Task: estimate the r2SCAN meta-GGA result for Y2Pt8As (space group Amm2) (remark: metallic, and in good metals electrons carry most of the heat).
Answer: ratio of bulk to shear moduli (K/G) 3.12, longitudinal wave speed cL 4.00 km/s, sound velocity vT (shear mode) 1.90 km/s, Debye-averaged speed of sound 2.13 km/s, θD 241 K and κph,min 0.62 W m⁻¹ K⁻¹

Task: estimate the HSE06 hybrid DFT result for Al3Ni2 (space group Immm) (under biaxial strain of +2% in the (100) plane) (remark: doubtful: it relaxed to a cell whose proportions differ from the given one's by over 8%).
Answer: volume 13.3 Å³/atom

Task: estimate the r2SCAN meta-GGA result for Sr2Au6Al3 (space group R-3c).
Answer: Drude plasma frequency 3.58 eV, root-mean-square Fermi velocity 5.30 ×10⁵ m/s, ρ·λ 22.1 ×10⁻¹⁶ Ω m², minimum plasma energy ħω_p 3.18 eV, max. plasma freq. 3.77 eV and ρλ product along the best axis 20.0 ×10⁻¹⁶ Ω m²

Task: estimate the rev-vdW-DF2 result for Cu2AuIn (space group P4/mmm).
Answer: lowest zone-center optical phonon frequency (negative if imaginary) 49.23 cm⁻¹

Task: estimate the a dielectric-dependent hybrid + SOC result for the junction between β-Al1.25In0.25Ga0.5O3 and β-(InxGa1−x)2O3 (x = 0.125), strained to β-In0.25Ga1.75O3 (010) (remark: this method failed a lab check: barrier for holes).
Answer: valence band step from β-In0.25Ga1.75O3 to β-Al1.25In0.25Ga0.5O3 -0.089 eV

Task: estimate the r2SCAN meta-GGA result for Cu6Hg3As4S12 (space group R3).
Answer: band-gap shift per unit pressure 54.5 meV/GPa, calculated dE_g/d ln V -3.33 eV, calculated slope of the minimum direct gap vs. ln(V/V0) -3.33 eV and bulk modulus B 61.1 GPa

Task: estimate the r2SCAN meta-GGA result for MgBe2(PO4)2 (space group C2/c).
Answer: incompressibility 82 GPa

Task: estimate the r2SCAN meta-GGA result for Fe6Ge5 (space group C2/m).
Answer: mean Bader atomic volume of iron 11.2 Å3 and mean Bader atomic volume of germanium 15.5 Å3

Q: What does r2SCAN+U give for Mn3(AsO4)2 (space group P21/c) (T/K = 300)?
A: The lattice thermal conductivity along the a axis is 1.4 W m⁻¹ K⁻¹, the lattice thermal conductivity κl in the b direction is 1.5 W m⁻¹ K⁻¹ and the c-axis lattice thermal conductivity is 1.1 W m⁻¹ K⁻¹.

Q: What does r2SCAN meta-GGA give for Ta4Ir (space group I4/m)?
A: The formation enthalpy is -0.34 eV/atom.

Task: estimate the r2SCAN meta-GGA result for Pr3Si2O7Cl3 (space group P21).
Answer: root-mean-square displacement of praseodymium atoms along a at 298 K 0.076 Å, rms displacement of Pr along the b axis at 298 K 0.078 Å, root mean square atomic displacement (Pr, ∥ c, 298 K) 0.073 Å, root-mean-square displacement of silicon atoms along a at 298 K 0.067 Å, rms displacement of Si along the b axis at 298 K 0.069 Å and root mean square atomic displacement (Si, ∥ c, 298 K) 0.066 Å

Q: What does r2SCAN meta-GGA give for RbBrO3 (space group R3m)?
A: The calculated band gap is 4.40 eV.